First-principles data

| formula | symmetry | functional | net moment μ_net with unconstrained spin directions [μB per formula unit] |
|---|---|---|---|
| zinc tungsten oxide (ZnWO3) | C2/m, monoclinic | r²SCAN+U, by a search for non-collinear orders | 0.00 |